Calculations on Ca1 Ga1 Nb1 Os1 (F-43m) with r²SCAN yield an average volume per atom of 16.9 A^3/atom.
With r2SCAN with HSE06 band edges, we obtain for Li on Ca's site in Ca2Al2Hf2O9 (Pbcn) (in the growth that favours it most) (remark: further charges may be stable) a defect formation energy of the +1 charge state for E<sub>F</sub> at the valence band edge of 2.91 eV, a defect formation energy of the 0 charge state for E<sub>F</sub> at the valence band edge of 2.15 eV and a defect formation energy of the -1 charge state for E<sub>F</sub> at the valence band edge of 3.69 eV.